DFT results

formula, space group, system, theory, result, experiment
rock-salt BaO, Fm3̄m, "gap: G0W0, wavelength: 589, thickness: 500", G0W0@r2SCAN, one-shot GW gap E_g to which the spectrum is adjusted 3.84 eV, band gap 3.8 eV
CaAs₂O₆, P3̄1m, -, G0W0@r2SCAN, one-shot GW gap E_g to which the spectrum is adjusted 6.66 eV; theoretical G0W0 band gap 6.66 eV, -